DFT results

At the r2SCAN+rVV10 level, orthorhombic BaSrMgAs₂ (Cmc2₁, #36) shows a pressure coefficient of the band gap dE_g/dP of -57.3 meV/GPa, a calculated derivative of the band gap with respect to ln V of 2.30 eV, a calculated dE_g^dir/d ln V of 1.87 eV and a K of 40.2 GPa.
At the r²SCAN level, monoclinic BaSc(BO₃)₂ (C2/c, #15) shows a μ_0M of 0.087 T.
According to r2SCAN+U and HSE06, cubic Ba₂MnTeO₆ (Fm-3m, #225) has an ε(0) of 16.7.
At the r²SCAN level, rhombohedral Sr₂Ir₃Sn (R-3m, #166) shows a 5d-projected electron count per Ir site in the occupied bands of 8.3, an Ir 5d-band center vs. E_F (occupied states) of -2.12 eV, a 5s-projected electron count per Sn site in the occupied bands of 1.4, a Sn 5s-band center vs. E_F (occupied states) of -8.25 eV, a 5p-projected electron count per Sn site in the occupied bands of 3.0 and a Sn 5p-band center vs. E_F (occupied states) of -3.52 eV.